Calculated properties

wurtzite GaN, substitutional Si impurity at the Ga site adjacent to a Ga vacancy (SiGa–VGa)
functional: hybrid DFT (HSE06)
μ_spin(q = -1): 1 μ_B
μ_spin(q = -2): 0 μ_B

corundum (Al₂O₃), substitutional Ca impurity at the Al site adjacent to a substitutional Ge impurity at the Al site (CaAl–GeAl)
functional: hybrid DFT (HSE06)
μ_spin(q = +2): 2 μ_B
μ_spin(q = +1): 1 μ_B
μ_spin(q = 0): 0 μ_B
μ_spin(q = -2): 0 μ_B

wurtzite AlN (P6₃mc), native N interstitial adjacent to a native N interstitial (Nᵢ–Nᵢ)
functional: hybrid DFT (HSE06)
μ_spin(q = +2): 0 μ_B
μ_spin(q = +1): 1 μ_B
μ_spin(q = 0): 0 μ_B
μ_spin(q = -1): 1 μ_B
μ_spin(q = -2): 0 μ_B

m-HfO₂, substitutional Si impurity at the Hf site adjacent to an interstitial F atom (Si(Hf)–Fᵢ)
functional: hybrid DFT (HSE06)
remark: the host may rearrange around Si_Hf–F_i(0); Si_Hf–F_i can rearrange into a lower defect
μ_spin(q = 0): 1 μ_B

zinc-blende InP (F-43m), O on P's site next to O on P's site
functional: hybrid DFT (HSE06)
μ_spin(q = +2): 0 μ_B
μ_spin(q = 0): 0 μ_B

cubic Y₂O₃, substitutional Zn impurity at the Y site (ZnY)
functional: hybrid DFT (HSE06)
μ_spin(q = 0): 1 μ_B
μ_spin(q = -1): 0 μ_B

cubic MgO (Fm3̄m), substitutional Ti impurity at the Mg site adjacent to an O vacancy (TiMg–VO)
functional: hybrid DFT (HSE06)
remark: another spin is within 0.1 eV
μ_spin(q = +2): 0 μ_B

β-Ga₂O₃ (C2/m), substitutional Al impurity at the Ga site adjacent to a substitutional S impurity at the O site (AlGa–SO)
functional: hybrid DFT (HSE06)
remark: the host may rearrange around Al_Ga–S_O(+4)
μ_spin(q = +4): 0 μ_B